Computed values

compound; symmetry; functional; result
trigonal AgCdCoF₆; P-31c, No. 163; PBE+U; unit cell volume (Z = 2) 256.5 Å³
monoclinic C₂BiO₃; C2/m, No. 12; rVV10; unit cell volume (Z = 4) 339.5 Å³
CaCu2SiSe4; I-42m; r²SCAN; "unit cell volume 369.4 Å³; number of atoms in the cell 16"
Zr2Mo2C3Si; P63mc; PET-MAD-S 1.6 (machine-learned potential); "unit cell volume 207.1 Å³; number of atoms in the cell 16"
cubic Ni₆RhO₈; Fm-3m, No. 225; r²SCAN+U; "unit cell volume 589.8 Å³; number of atoms in the cell 60"
rock salt silver monofluoride; -; PBEsol; "unit cell volume (8 atoms) 116.2 Å³; volume per atom 14.53 Å³"
tetragonal InGaSn₂; P4/mmm, No. 123; r²SCAN; "unit cell volume 100.2 Å³; number of formula units Z 1"
trigonal TlGeAsO₆; P312, No. 149; r²SCAN; unit cell volume (Z = 1) 99.45 Å³
η-AuSn₄; Ccce, No. 68; HSE06; "unit cell volume 507.3 Å³; number of formula units Z 4"
AlTi3S6; P-1; r²SCAN; "unit cell volume (Z = 1) 179.2 Å³; volume per atom 17.92 Å³"
tetragonal Ag₃ScGa₂Se₆; I-4, No. 82; HSE06; "unit cell volume (48 atoms) 1251 Å³; volume per atom 26.06 Å³"
trigonal AgTi₃Te₆; P-31m, No. 162; r²SCAN; unit cell volume (10 atoms) 275.5 Å³
tetragonal NbRuSi; P4/nmm, No. 129; HSE06; "unit cell volume 90.57 Å³; number of formula units Z 2"
orthorhombic Li₃AlSiO₅; Pna2₁, No. 33; r²SCAN; unit cell volume (40 atoms) 394.4 Å³
orthorhombic GdTiSbO₆; Pna2₁, No. 33; HSE06; "unit cell volume 427.7 Å³; number of formula units Z 4"
monoclinic KGdI₄; P2/m, No. 10; HSE06; "unit cell volume (Z = 1) 290.5 Å³; volume per atom 48.42 Å³"
rhombohedral Cd₄S₃Te; R-3m, No. 166; PBEsol; unit cell volume (hexagonal axes, 24 atoms) 513.3 Å³
triclinic K₁₂Zn₅GeS₁₂; P1, No. 1; HSE06; "unit cell volume 814.8 Å³; number of formula units Z 1"
trigonal Sc₆ON₂; P-3m1, No. 164; r²SCAN; "unit cell volume 142.7 Å³; number of formula units Z 1"
trigonal WReS₃Te; P3m1, No. 156; rVV10; unit cell volume (6 atoms) 120.3 Å³
Al5P3As2; R3m; PBE; "unit cell volume (hexagonal axes) 656.8 Å³; number of formula units Z 3; volume per atom 21.89 Å³"
tetragonal gallium(III) phosphide (GaP); P4₂/mnm, No. 136; HSE06; unit cell volume (8 atoms) 172.2 Å³
hexagonal Pd₂Ge; P6₃/mmc, No. 194; PET-MAD-S 1.6 (machine-learned potential); "unit cell volume 89.12 Å³; number of atoms in the cell 6"
orthorhombic LiGaAsCl; I2₁2₁2₁, No. 24; PBE; "unit cell volume 377.7 Å³; number of formula units Z 4"